DFT results

Na-Gd-Hg-Pb compound NaGdHgPb [F$\bar{4}$3m, No. 216] | HSE06 hybrid DFT | calculated energy band gap 0.00 eV